DFT results

crystal; space group; functional; remark; result
W2TiSiC4; P3m1; PBEsol; -; volume of the unit cell (Z = 1) 96.56 Å³
orthorhombic Ti₃Sn; -; HSE06; -; volume of the unit cell (16 atoms) 281.6 Å³
ordered In₀.₅Ga₀.₅Te; #160; SevenNet-l3i5+D3(BJ) (machine-learned potential); -; "volume of the unit cell (hexagonal axes) 381.6 Å³; number of atoms in the cell 12; volume per atom 31.80 Å³"
CsCl-type MgSc; -; r2SCAN+rVV10; -; "volume of the unit cell 46.25 Å³; number of atoms in the cell 2"
Mg₂CaHgO₄; #160; SevenNet-l3i5 (machine-learned potential); -; "volume of the unit cell (hexagonal axes) 289.2 Å³; number of formula units Z 3"
Sn₂P₂S₆; #7; HSE06; it relaxed far from the starting structure; "volume of the unit cell 505.8 Å³; number of formula units Z 2"
Th₇Os₃; #186; r²SCAN; -; volume of the unit cell (Z = 2) 551.4 Å³
NbCoCu₄; #216; r²SCAN; -; "volume of the unit cell 294.9 Å³; number of formula units Z 4; volume per atom 12.29 Å³"
Zn(SeCN)₂; #82; r2SCAN+rVV10; -; "volume of the unit cell (Z = 4) 556.9 Å³; volume per atom 19.89 Å³"
Zr₂Cr₃B₁₄; #187; r²SCAN; -; "volume of the unit cell 160.4 Å³; number of atoms in the cell 19"
Na₃PaU₂Te₆; #12; r2SCAN+rVV10; -; "volume of the unit cell 764.9 Å³; number of atoms in the cell 24"
Ca3V12O29(BO3); P1; HSE06; -; "volume of the unit cell (Z = 1) 655.7 Å³; volume per atom 13.66 Å³"
Cs4Se2Te3S; P1; HSE06; -; "volume of the unit cell 446.6 Å³; number of formula units Z 1"
TcPt₃; #221; r²SCAN; -; "volume of the unit cell 61.32 Å³; number of formula units Z 1"
Al₃AsSb₂; #119; AM05; -; "volume of the unit cell (Z = 2) 328.7 Å³; volume per atom 27.39 Å³"
BaAgZn₂; #225; MACE-MPA-0 (machine-learned potential); -; "volume of the unit cell 411.5 Å³; number of formula units Z 4"
Au₂Sn; #225; AM05; -; "volume of the unit cell 260.2 Å³; number of atoms in the cell 12; volume per atom 21.68 Å³"
TlBiS2; R-3m; PBE; -; volume of the unit cell (hexagonal axes, Z = 3) 334.6 Å³
ScBr₂Cl; #12; vdW-DF2; -; "volume of the unit cell 499.8 Å³; number of atoms in the cell 16"
TlHg₂GaTe₄; #121; r2SCAN+rVV10; -; "volume of the unit cell (16 atoms) 514.2 Å³; volume per atom 32.14 Å³"
Cd₂SSe; #141; PET-OMat-S (machine-learned potential); -; "volume of the unit cell 356.8 Å³; number of formula units Z 4; volume per atom 22.30 Å³"
Sr2AcUO6; P21/c; r2SCAN+U; -; "volume of the unit cell 338.2 Å³; number of atoms in the cell 20; volume per atom 16.91 Å³"
Ba2SrCaBi2; P-4m2; PBEsol; -; "volume of the unit cell 236.3 Å³; number of formula units Z 1"
RhTe₂; #58; r²SCAN; -; volume of the unit cell (Z = 2) 144.8 Å³
Ac₂ZnNiO₅; #46; r2SCAN+U; -; volume of the unit cell (Z = 4) 517.3 Å³
Ga6P2As3Sb; Pmm2; AM05; -; volume of the unit cell (Z = 1) 277.2 Å³
cubic AlP; -; PET-OMat-S (machine-learned potential); -; volume of the unit cell (Z = 4) 167.1 Å³
Ga2NSb; R3m; r²SCAN; -; "volume of the unit cell (hexagonal axes) 230.5 Å³; number of formula units Z 3"
Sr₂ZrTiO₆; #123; PBE; -; "volume of the unit cell 133.4 Å³; number of atoms in the cell 10"
TiCoSi; P63mc; HSE06; -; volume of the unit cell (Z = 2) 77.27 Å³
GaAlNAs; #156; TM; -; volume of the unit cell (Z = 1) 65.70 Å³
ScCuMnGe₂; #119; r²SCAN; -; volume of the unit cell (10 atoms) 162.9 Å³